First-principles data

Formula & Space group & Theory & Static refractive index n(0) & Optical dielectric constant & RI at 589 nm & Birefringence in the long-wavelength limit & Birefringence Δn at 589 nm & Abbe value \\
\hline
BaC4O4 & I4/mcm & r2SCAN shifted to the HSE06 gap & 1.84 & 3.37 & 1.89 & 0.218 & 0.246 & 20 \\